{"compound": "OsUKO₆", "space_group": "F4̄3m, No. 216", "method": "r2SCAN+U", "volume of the conventional unit cell (Z = 4) [Å³]": 521.3}
{"compound": "NaCs₂Cl₃", "space_group": "Cmcm, No. 63", "method": "r2SCAN+rVV10", "volume of the conventional unit cell (24 atoms) [Å³]": 806.6}
{"compound": "Li₂GeO₃ (lithium metagermanate)", "space_group": "Imm2, No. 44", "method": "r²SCAN", "volume of the conventional unit cell [Å³]": 125.2, "number of formula units Z": 2}
{"compound": "SnInAg₄Sb₂", "space_group": "P4̄m2, No. 115", "method": "r²SCAN", "volume of the conventional unit cell (Z = 1) [Å³]": 175.7}
{"compound": "Te (tellurium)", "space_group": "Pm3̄m, No. 221", "method": "MACE-MPA-0 (machine-learned potential)", "volume of the conventional unit cell [Å³]": 32.62, "number of atoms in the cell": 1}
{"compound": "Sr₄SbBr₅", "space_group": "C2/m, No. 12", "method": "PBEsol", "volume of the conventional unit cell [Å³]": 743.2, "number of formula units Z": 2}
{"compound": "Sr3Zn3SeTeS4", "space_group": "C2", "method": "PBEsol", "volume of the conventional unit cell (Z = 4) [Å³]": 1142, "volume per atom [Å³]": 23.80}
{"compound": "CoRu₃V₄", "space_group": "P4/mmm, No. 123", "method": "SevenNet-0 (machine-learned potential)", "volume of the conventional unit cell [Å³]": 105.9, "number of atoms in the cell": 8}
{"compound": "marcasite-type RuAs2", "space_group": "Pnnm", "method": "PET-OMat-S+D3(BJ) (machine-learned potential)", "volume of the conventional unit cell (Z = 2) [Å³]": 99.82}
{"compound": "AgPtPd₆", "space_group": "Fm3̄m, No. 225", "method": "r²SCAN", "volume of the conventional unit cell (Z = 4) [Å³]": 487.4, "volume per atom [Å³]": 15.23}
{"compound": "PbSbO₃", "space_group": "Pm3̄m, No. 221", "method": "SCAN", "volume of the conventional unit cell [Å³]": 71.65, "number of formula units Z": 1, "volume per atom [Å³]": 14.33}
{"compound": "Cu₂Ge₃", "space_group": "P6₃/mmc, No. 194", "method": "HSEsol", "volume of the conventional unit cell [Å³]": 159.4, "number of atoms in the cell": 10}
{"compound": "ReMo₂WS₈", "space_group": "P6̄m2, No. 187", "method": "optB88-vdW", "volume of the conventional unit cell (12 atoms) [Å³]": 221.0}
{"compound": "PdScP", "space_group": "F4̄3m, No. 216", "method": "PBEsol", "volume of the conventional unit cell (Z = 4) [Å³]": 207.9}
{"compound": "Ni₅Li", "space_group": "C2/m, No. 12", "method": "r²SCAN", "volume of the conventional unit cell (12 atoms) [Å³]": 126.1, "volume per atom [Å³]": 10.51}
{"compound": "Ir₃La₄Ge", "space_group": "Pmm2, No. 25", "method": "PBEsol", "volume of the conventional unit cell (Z = 1) [Å³]": 191.0}
{"compound": "VCsAs₂Te₇", "space_group": "C2, No. 5", "method": "PBE", "volume of the conventional unit cell [Å³]": 944.5, "number of atoms in the cell": 22, "volume per atom [Å³]": 42.93}
{"compound": "RuMg₃O₅", "space_group": "Pmma, No. 51", "method": "r²SCAN", "volume of the conventional unit cell (72 atoms) [Å³]": 761.8}
{"compound": "WAs", "space_group": "Pnma", "method": "PBEsol", "volume of the conventional unit cell (Z = 4) [Å³]": 128.3}
{"compound": "Sn₄AgCuNi₂", "space_group": "P3̄m1, No. 164", "method": "r²SCAN", "volume of the conventional unit cell [Å³]": 150.0, "number of atoms in the cell": 8, "volume per atom [Å³]": 18.75}
{"compound": "Al₂GaInSe₆", "space_group": "Cm, No. 8", "method": "PBE", "volume of the conventional unit cell [Å³]": 588.5, "number of formula units Z": 2}
{"compound": "SnGe₂SSeTe", "space_group": "Cm, No. 8", "method": "MACE-MPA-0 (machine-learned potential)", "volume of the conventional unit cell (Z = 4) [Å³]": 639.7}
{"compound": "MgAu₂SiSeTe₃", "space_group": "P1, No. 1", "method": "PBEsol", "volume of the conventional unit cell [Å³]": 446.9, "number of formula units Z": 2, "volume per atom [Å³]": 27.93}
{"compound": "Cu₂Ir₈Sr₃BaSb₆", "space_group": "Fmm2, No. 42", "method": "r²SCAN", "volume of the conventional unit cell [Å³]": 1694, "number of formula units Z": 4, "volume per atom [Å³]": 21.17}